First-principles data

monoclinic La2Ni2Ge [C2/c] | r2SCAN | elastic constant (C44) 34.0 GPa | elastic constant (C55) 29.9 GPa | elastic constant (C66) 31.5 GPa | elastic constant (C15) -3.1 GPa | elastic constant (C25) 9.6 GPa | elastic constant (C35) -1.3 GPa
triclinic Fe9Ga7O24 [P1] | r²SCAN+U | net magnetic moment 0.00 μB per atom
Na2PbF4 [Fd-3m] | r2SCAN | energy above hull 78 meV/atom | cohesive energy 3.92 eV/atom | density 4.84 g/cm³ | formation energy with spin-orbit coupling -2.656 eV/atom
monoclinic hafnium fluoride [C2/c] | r2SCAN | rms displacement at 298 K (Hf, a) 0.051 Å | rms displacement at 298 K (Hf, b) 0.050 Å | rms displacement at 298 K (Hf, c) 0.051 Å | rms displacement at 298 K (F, a) 0.102 Å | rms displacement at 298 K (F, b) 0.099 Å | rms displacement at 298 K (F, c) 0.098 Å
trigonal scandium tellurate [P321], at 600 K | r2SCAN | frequency below which heat is carried in 100 nm grains (50%) 71 cm-1 | frequency below which heat is carried in 100 nm grains (90%) 230 cm-1
orthorhombic BaIrIn4 [Pmma] | r2SCAN | electrons per atom (filled shells, Ba 5p) 5.9 | band centre from the Fermi level (filled shells, Ba 5p) -13.71 eV | electrons per atom (filled shells, Ir 5d) 8.2 | band centre from the Fermi level (filled shells, Ir 5d) -2.45 eV | electrons per atom (filled shells, In 5s) 1.2 | band centre from the Fermi level (filled shells, In 5s) -5.41 eV
t-zirconium(IV) oxide | r²SCAN0 | formation energy -3.81 eV per atom [lab value: ZrO2 (α, monoclinic, P21/c): formation enthalpy -263.04 kcal/mol (single crystal, 298.15 K)]
orthorhombic SrCa(CO3)2 [Pmc21], N_O, site 4c at 0.21 0.49 0.04 | HSE06 (remark: further charges may be stable) | transition level above valence band (0/-1) 2.86 eV | transition level below conduction band (0/-1) 3.93 eV
Re(0001) on Hf-ended SrHfO3(101) (orthorhombic perovskite structure) | r²SCAN+rVV10 (remark: this method failed a lab check: a work of adhesion's change between two substrates) | work of separation 1.58 J/m² | work of adhesion (at most twice the metal's surface energy) 1.58 J/m² | contact angle 121 degrees
beta-tridymite SiO2 [P63/mmc], electrons | HSE06 with spin–orbit coupling | Seebeck coefficient at 300 K (doping 1e+18 per cm³) -430 μV/K | Seebeck coefficient at 300 K (doping 1e+19 per cm³) -239 μV/K | Seebeck coefficient at 300 K (doping 1e+20 per cm³) -84 μV/K
HfTi2VSe8, ultrathin sheet | HSE06 (remark: doubtful: this k-mesh is coarse for a metal) | work function 6.01 eV
triclinic Ba7Cu8PdSi16O48 [P1] | HSE06 | computed band gap 3.30 eV
InSbSTe2 [Imm2] | SevenNet-l3i5 (machine-learned potential) | formation energy -0.14 eV per atom
rhombohedral Hg4SiGe3 [R3m] | HSE06 | density of states within about 0.2 eV of the Fermi level 0.365 states/eV per atom
hexagonal Ba3Ir(CN)3 [P63/m] | r2SCAN | electron mass in the lightest direction 0.50 mₑ | electron mass in the heaviest direction 1.48 mₑ | electrons' distance to the next band at their edge 0.66 eV | electrons' least distance to the next band, among the states near their edge 0.58 eV | distance from the electrons' edge to the other spin's 0.00 eV | hole mass in the lightest direction 0.86 mₑ
tetragonal Sr2Nb5O9(001) grown on orthorhombic tetraindium triselenide (010) | r²SCAN+rVV10 | shortest distance across 2.52 Å | interface dipole -2.61 eV